In<sub>2</sub>SrP<sub>2</sub> (R-3m) by r2SCAN → electron effective mass 0.11 m₀
rocksalt SrO (Fm-3m), +1% biaxial strain in the (111) plane, other dimensions held by PBEsol+D3(BJ) → electron effective mass 0.50 m₀ [experiment: unstrained SrO (Fm-3m): electron mass 0.77 m_e (polaron, Hall mobility)]
rocksalt CaS, -1.2% uniaxial strain along [001] by PBEsol (remark: doubtful) → electron effective mass 0.40 m₀
MoCaO<sub>4</sub> (I4<sub>1</sub>/amd), on the lattice of CaCrO4 by PBE → electron effective mass 1.12 m₀
zircon-type CrCaO<sub>4</sub> by PBE → electron effective mass 1.40 m₀
ordered Rb<sub>0.75</sub>Na<sub>0.25</sub>Br (Pm-3m) by PBEsol → electron effective mass 0.39 m₀
In3BN4 (R-3m) by LAK → electron effective mass 0.11 m₀
ordered CdS<sub>0.5</sub>Se<sub>0.5</sub> (P-4m2), -0.8% biaxial strain in the (001) plane by PBE → electron effective mass 0.08 m₀
zincblende ZnS by AM05 → electron effective mass 0.17 m₀ [experiment: electron mass 0.34 m_e (zincblende, average mass at zone centre)]
ZnCa<sub>2</sub>N<sub>2</sub> (I4/mmm) by PBEsol → electron effective mass 1.19 m₀
InNaO<sub>2</sub> (R-3m), -0.75% uniaxial strain along [0001] by PBEsol → electron effective mass 0.27 m₀
Ta<sub>2</sub>SnO<sub>6</sub> (P-31m) by r2SCAN → electron effective mass 1.02 m₀
MgO by r2SCAN+D4 → electron effective mass 0.37 m₀
RuFeP<sub>8</sub> (C2) by r2SCAN → electron effective mass 0.88 m₀
GaYN<sub>2</sub> (P-4m2), +1.5% biaxial strain in the (110) plane by PBE → electron effective mass 0.22 m₀
GeBi<sub>2</sub>SeTe<sub>3</sub> (R3m) by rev-vdW-DF2 (remark: doubtful) → electron effective mass 0.17 m₀